Computed values

* C14H28CuN2O12S2 in P-1: r2SCAN+rVV10 unit cell volume 534.0 Å³, number of atoms in the cell 59, volume per atom 9.050 Å³
* chalcopyrite magnesium silicon arsenide: WC cell volume V 380.9 Å³, number of atoms in the cell 16